According to r²SCAN+rVV10, amorphous Al0.74Si0.26O1.375N0.17 (remark: a learned potential made the glass) has a high-frequency relative permittivity (ε_∞) of 2.84 and a static dielectric constant ε_0 of 7.74.
At the r²SCAN+rVV10 level, amorphous La0.66Al0.34O1.167N0.222 (remark: a learned potential made the glass) shows a high-frequency relative permittivity (ε_∞) of 4.25 and a static dielectric constant ε_0 of 21.7.
At the r²SCAN+rVV10 level, amorphous 81.8HfO2-10.5Al2O3-7.7SiO2 (mol%) (remark: a learned potential made the glass) shows a high-frequency relative permittivity (ε_∞) of 4.04 and a static dielectric constant ε_0 of 18.0.
According to r²SCAN+rVV10, amorphous Hf64Si22Zr14 oxide (remark: a learned potential made the glass) has a high-frequency relative permittivity (ε_∞) of 3.90 and a static dielectric constant ε_0 of 17.3.
At the r²SCAN+rVV10 level, amorphous Si45N55 (density 3.076 g/cm³) (remark: a learned potential made the glass) shows a high-frequency relative permittivity (ε_∞) of 4.74 and a static dielectric constant ε_0 of 10.1.
At the r²SCAN+rVV10 level, amorphous 63.9In2O3·36.1SnO2 (remark: a learned potential made the glass) shows a high-frequency relative permittivity (ε_∞) of 4.44 and a static dielectric constant ε_0 of 16.0.
At the r²SCAN+rVV10 level, amorphous 63.2SiO2-21.8GeO2-8.6Nb2O5-6.3Ga2O3 (mol%) (remark: a learned potential made the glass) shows a high-frequency relative permittivity (ε_∞) of 2.58 and a static dielectric constant ε_0 of 5.79.
According to r²SCAN+rVV10, amorphous 33.6La2O3-19.1Ta2O5-32.1SiO2-15.3HfO2 (mol%) (remark: a learned potential made the glass) has a high-frequency relative permittivity (ε_∞) of 3.77 and a static dielectric constant ε_0 of 17.3.
At the r²SCAN+rVV10 level, amorphous Si0.91Sr0.09O0.472N0.959 (remark: a learned potential made the glass) shows a high-frequency relative permittivity (ε_∞) of 3.54 and a static dielectric constant ε_0 of 8.36.
At the r²SCAN+rVV10 level, amorphous 68SiO2-32ZnO (mol%) (remark: a learned potential made the glass) shows a high-frequency relative permittivity (ε_∞) of 2.49 and a static dielectric constant ε_0 of 5.55.
According to r²SCAN+rVV10, amorphous SiSrLaOxNy (Si:Sr:La = 71:19:10, O:N = 37:63) (remark: a learned potential made the glass) has a high-frequency relative permittivity (ε_∞) of 3.70 and a static dielectric constant ε_0 of 11.6.